Computed values

intermetallic VNi4Pt4 (I4/mmm, tetragonal) was studied in r2SCAN, where its V 3d projected DOS at the Fermi level (states/eV per V atom) equals 0.54, its Ni 3d projected DOS at the Fermi level (states/eV per Ni atom) equals 0.92 and its Pt 5d projected DOS at the Fermi level (states/eV per Pt atom) equals 0.42.